2H-InCuO2 in P6_3/mmc, hexagonal; PET-OMAD-S+D3(BJ) (machine-learned potential); cell volume V: 107.1 Å³; number of atoms in the cell: 8
IrCo2Ni in P3m1, trigonal; GGA-PBEsol; cell volume V: 46.61 Å³; number of formula units Z: 1
Ru2CoRh in Pmm2; PET-OMat-S (machine-learned potential) (remark: not the ground state); cell volume V (Z = 1): 52.51 Å³; volume per atom: 13.13 Å³
Hf3TiSe8 in R-3m, rhombohedral; HSE06+D3; cell volume V (hexagonal axes): 916.5 Å³; number of formula units Z: 3